- TaNb2Au6 (R-3m): HSE06 hybrid DFT volume of the unit cell (hexagonal axes) 461.2 Å³, number of atoms in the cell 27, volume per atom 17.08 Å³